{"compound": "Tl2Hg3Se4", "space_group": "C2/c", "method": "vdW-DF2", "unit cell volume [Å³]": 1240, "number of atoms in the cell": 36, "volume per atom [Å³]": 34.45}
{"compound": "CuV3Sc2", "space_group": "R-3m", "method": "r²SCAN", "volume of the unit cell (hexagonal axes) [Å³]": 289.7, "number of atoms in the cell": 18}
{"compound": "LiErTa", "space_group": "P63/mmc", "method": "GGA-PBE", "unit-cell volume [Å³]": 126.2, "number of formula units Z": 2}
{"compound": "Nb2Cu3Li3S8", "space_group": "I2_13", "method": "r²SCAN", "conventional cell volume [Å³]": 1517, "number of atoms in the cell": 64}
{"compound": "Zn3Sr2O5", "space_group": "Immm", "method": "r²SCAN", "unit cell volume (20 atoms) [Å³]": 258.3}
{"compound": "Zn3Pt2La", "space_group": "P6/mmm", "method": "GGA-PBEsol", "unit cell volume (Z = 1) [Å³]": 106.3}
{"compound": "Pd", "space_group": "Im-3m", "method": "GGA-PBEsol", "volume of the conventional unit cell [Å³]": 29.41, "number of atoms in the cell": 2}
{"compound": "Zr2HfSe6", "space_group": "I4/mmm", "method": "GGA-PBE", "unit cell volume [Å³]": 428.2, "number of atoms in the cell": 18, "volume per atom [Å³]": 23.79}
{"compound": "Ir3Ge4", "space_group": "R-3m", "method": "r²SCAN", "cell volume V (hexagonal axes, Z = 3) [Å³]": 350.5}
{"compound": "In2S2Se", "space_group": "Immm", "method": "r²SCAN", "unit cell volume [Å³]": 246.6, "number of atoms in the cell": 10, "volume per atom [Å³]": 24.66}
{"compound": "CeThN2Te", "space_group": "P3m1", "method": "r²SCAN", "volume of the unit cell (5 atoms) [Å³]": 106.2}
{"compound": "NiCsI3", "space_group": "Pm-3m", "method": "r²SCAN+U", "volume of the unit cell [Å³]": 181.2, "number of atoms in the cell": 5}